Computed values

Q: What does r2SCAN give for monoclinic yttrium tantalum carbide Y2Ta2C3 (C2/m)?
A: The zz component of the Y electric-field-gradient tensor in its principal axis system is -6.63 ×10²¹ V/m², the Y-site field-gradient asymmetry parameter is 0.59, the zz component of the Ta electric-field-gradient tensor in its principal axis system is -22.8 ×10²¹ V/m², the Ta-site field-gradient asymmetry parameter is 0.69, the Ta quadrupolar coupling magnitude is 1745 MHz and the highest pure quadrupole resonance frequency of tantalum is 355 MHz.

Q: What does r2SCAN give for MnPdCu2 (Pmmn)?
A: The zz component of the Mn electric-field-gradient tensor in its principal axis system is 0.54 ×10²¹ V/m², the Mn-site field-gradient asymmetry parameter is 0.17, the Mn quadrupolar coupling magnitude is 4.29 MHz, the highest pure quadrupole resonance frequency of manganese is 1.28 MHz, the zz component of the Pd electric-field-gradient tensor in its principal axis system is 3.68 ×10²¹ V/m² and the Pd-site field-gradient asymmetry parameter is 0.47.

Q: What does r2SCAN+rVV10 give for triclinic AuTeBr8 (P-1)?
A: The zz component of the Te electric-field-gradient tensor in its principal axis system is -16.0 ×10²¹ V/m² and the Te-site field-gradient asymmetry parameter is 0.14.

Q: What does r2SCAN+rVV10 give for orthorhombic lanthanum zirconium telluride La2ZrTe5 (Pnma)?
A: The zz component of the La electric-field-gradient tensor in its principal axis system is 5.38 ×10²¹ V/m², the La-site field-gradient asymmetry parameter is 0.08, the La quadrupolar coupling magnitude is 26.8 MHz, the highest pure quadrupole resonance frequency of lanthanum is 5.73 MHz, the zz component of the Zr electric-field-gradient tensor in its principal axis system is 5.13 ×10²¹ V/m² and the Zr-site field-gradient asymmetry parameter is 0.64.